Calculated properties

Calculations on orthorhombic Na₃BaSr₂BiSb₂ (Amm2) with r2SCAN+rVV10 yield a formation energy from the elements of -1.01 eV atom⁻¹.

Calculations on cubic ScMgNiIr (F-43m) with r²SCAN yield a saturation magnetisation μ_0M_s of 0.032 T and a degree of spin polarisation at the Fermi energy of 21 %.

With r2SCAN+U, we obtain for orthorhombic LiSrLa₃FeO₈ (Amm2) an E_hull of 0.0 meV/atom and a mass density of 6.29 g/cm^3.

With mBEEF, we obtain for monoclinic AuAsSe (P2₁/m) a density of states N(E) averaged over approximately E_F ± 0.2 eV of 0.430 states/eV per atom.

With r2SCAN+rVV10, we obtain for orthorhombic C₄H₂₄Cl₇LuN₄ (Pba2) a shortest N–H distance of 1.02 angstrom, a shortest H–C distance of 1.08 angstrom, a shortest H–Cl distance of 2.14 angstrom and a shortest Lu–Cl distance of 2.54 angstrom.

With r²SCAN, we obtain for monoclinic Li₂Ba₂CeO₅ (C2/m) a r2SCAN band gap before spin-orbit correction of 2.40 eV.

Calculations on As substituting for S (site 2 of 2) in Ag2B2S3Se (C2) (1 in 12) with mBEEF (remark: doubtful: it includes the strain energy of another functional's geometry) yield a substitutional energy of 1.47 eV.

With r2SCAN with HSE06 band edges, we obtain for a Taᵢ center in monoclinic Sr₂TaN₃ (C2/c) a no. of unpaired electrons for defect charge +5 of 0.00, a no. of unpaired electrons for defect charge +3 of 0.00, a no. of unpaired electrons for defect charge +2 of 1, a no. of unpaired electrons for defect charge +1 of 0.00, a no. of unpaired electrons for defect charge 0 of 1 and a no. of unpaired electrons for defect charge -1 of 0.00.